Simulation summary

We ran PET-OMat-S+D3(BJ) (machine-learned potential) on monoclinic scandium tantalate [C2/c] (-2.4% isotropic strain within the (001) plane) (remark: without LO-TO splitting) and found that its highest Γ-point phonon frequency is 830 cm⁻¹.